| crystal | space group | theory | result |
|---|---|---|---|
| ScGaN2 | Pnma | DFT (r2SCAN) | cell volume V 181.8 Å³; number of formula units Z 4; volume per atom 11.36 Å³ |
| SnCdSeTe | No. 123 | DFT (PBEsol) | unit cell volume (Z = 1) 106.9 Å³; volume per atom 26.74 Å³ |
| GaAlB2Sb4 | No. 38 | PET-OMAD-S (machine-learned potential) | volume of the unit cell 366.9 Å³; number of formula units Z 2 |
| Tl6PoO12 | No. 148 | DFT (r2SCAN) | unit cell volume (hexagonal axes, 57 atoms) 798.0 Å³ |